First-principles data

At the PBEsol, harmonic level, SnPm₃Se₂ (space group #71) shows a PBEsol vibrational entropy S_vib at 298 K of 243.0 J/(mol K), a min ω_ph(q) over cell-doubling q (PBEsol, < 0 if imaginary) of 38 1/cm, a highest zone-centre vibrational frequency in PBEsol neglecting LO–TO splitting of 186 1/cm, a mean vibrational frequency calculated with the PBEsol functional of 121 1/cm, a zero-point vibrational energy calculated with PBEsol of 22.5 meV atom⁻¹ and an edge ratio ν_high/ν_low of the lowest-frequency vibrational band gap calculated with PBEsol (1 if no gap opens) of 1.
At the PBEsol, harmonic level, Pd₂TbGe₂ (space group #139) shows a PBEsol vibrational entropy S_vib at 298 K of 194.5 J/(mol K), a min ω_ph(q) over cell-doubling q (PBEsol, < 0 if imaginary) of 53 1/cm, a highest zone-centre vibrational frequency in PBEsol neglecting LO–TO splitting of 272 1/cm, a mean vibrational frequency calculated with the PBEsol functional of 138 1/cm, a zero-point vibrational energy calculated with PBEsol of 25.7 meV atom⁻¹ and an edge ratio ν_high/ν_low of the lowest-frequency vibrational band gap calculated with PBEsol (1 if no gap opens) of 1.08.
According to PBEsol, harmonic, TaHoB₄ (space group #191) has a PBEsol vibrational entropy S_vib at 298 K of 87.6 J/(mol K), a min ω_ph(q) over cell-doubling q (PBEsol, < 0 if imaginary) of 96 1/cm, a highest zone-centre vibrational frequency in PBEsol neglecting LO–TO splitting of 796 1/cm, a mean vibrational frequency calculated with the PBEsol functional of 468 1/cm, a zero-point vibrational energy calculated with PBEsol of 87.0 meV atom⁻¹ and an edge ratio ν_high/ν_low of the lowest-frequency vibrational band gap calculated with PBEsol (1 if no gap opens) of 1.89.
According to PBEsol, harmonic, KNd2CuS4 (space group Cmcm) has a PBEsol vibrational entropy S_vib at 298 K of 273.6 J/(mol K), a min ω_ph(q) over cell-doubling q (PBEsol, < 0 if imaginary) of 24 1/cm, a highest zone-centre vibrational frequency in PBEsol neglecting LO–TO splitting of 322 1/cm, a mean vibrational frequency calculated with the PBEsol functional of 169 1/cm, a zero-point vibrational energy calculated with PBEsol of 31.4 meV atom⁻¹ and an edge ratio ν_high/ν_low of the lowest-frequency vibrational band gap calculated with PBEsol (1 if no gap opens) of 1.21.